* Pd(111) on LaInO3(100) (orthorhombic perovskite structure): r2SCAN+rVV10 (remark: this method failed a lab check: a work of adhesion's change between two substrates) work of separation W$_{sep}$ 1.58 J/m2, W$_{ad}$ (capped at 2γ_metal) 1.58 J/m2, contact angle 99.5 °
* Ca$_{2}$PdSn$_{6}$ (Amm2, orthorhombic): r²SCAN absorptive part of the interband relative permittivity at 3 eV 12, absorptive part of the interband relative permittivity at 5 eV 6.3
* InN$_{3}$Y$_{2}$ (Immm, orthorhombic): HSE valence-band N$_{v}$*K* at the HSE06 level 5.2, HSE06 hole effective mass along the lightest direction 0.48 m_e, maximum effective mass of holes over all directions with the HSE06 hybrid functional 1.04 m_e, HSE06 minimum direct VB1–VB2 splitting near the VBM 0.04 eV, assured N$_{v}$*K* for holes (HSE06) 2.0, assured DOS mass m$_{d}$* for holes from HSE06 1.07 m_e
* defect chalcopyrite HgAl2Se4 (I-4), Hg vacancy: r2SCAN with HSE06 band edges (remark: further charges may be stable) FWHM at 300 K of the luminescence from electron capture by a centre of charge -1 0.32 eV
* Cr$_{5}$HgSe$_{8}$ (C2/m, monoclinic): r²SCAN magnetic moment 1.00 Bohr magnetons per atom
* Bi$_{2}$MnTi$_{4}$ (I4/mcm, tetragonal): r²SCAN slope of ln(magnetic moment) vs. ln(volume) 1.50, bulk modulus of elasticity 80.6 GPa
* Ga$_{3}$RhSc$_{3}$Si$_{2}$ (P31m, trigonal), La atom occupying a Sc lattice site (LaSc), 1-in-9 replacement: HSE density of states N(E) averaged over approximately E$_{F}$ ± 0.4 eV 0.242 states/eV per atom
* BiPb (Cmcm, orthorhombic): optB86b-vdW crystal density 10.87 g/cc, DOS at E$_{F}$ 0.45 per eV per atom